With HSE06, we obtain for orthorhombic TaRhNi4O8 (space group Immm) an average altermagnetic spin splitting (HSE06) of 0.043 eV.
With a test of r²SCAN+U's magnetic order (no splitting calculated), we obtain for tetragonal MnGeO4 (space group I41md) (remark: not an altermagnet) an average altermagnetic spin splitting (HSE06) of 0.000 eV.